DFT results

1. HgInSbSe [R3m]: WC unit-cell volume (hexagonal axes, Z = 3) 387.1 Å³